- Si(001)/MoSi$_2$(110) heterointerface with Se atoms occupying Si sites, 1.12×10¹⁴ cm⁻²: DFT-HSE06 (remark: an idealized interface; the same calculation in r2SCAN failed its lab check) electron barrier 0.37 eV, hole barrier 0.78 eV
- CuZrHf$_2$ (P4/mmm): DFT-r2SCAN nearest neighbours (Hf–Cu) 2.82 Å, nearest neighbours (Hf–Zr) 3.15 Å
- Mg4ScAlO7 (P63/mmc): DFT-HSE06 calculated band gap 5.16 eV
- CoRb$_2$Cl$_5$ (P2/m): r2SCAN+U+rVV10 nearest neighbours (Co–Cl) 2.28 Å, nearest neighbours (Rb–Cl) 3.39 Å